Crystal, Space group, Functional, Result
orthorhombic Cu2SiSSe2, "Cmc21, #36", GW (G0W0 from r2SCAN), computed band gap E_g 1.61 eV
tetragonal CuGaSnS4, "I-4, #82", r2SCAN meta-GGA, minimum gallium–sulfur bond distance d_min 2.29 angstrom; minimum copper–sulfur bond distance d_min 2.31 angstrom; minimum tin–sulfur bond distance d_min 2.43 angstrom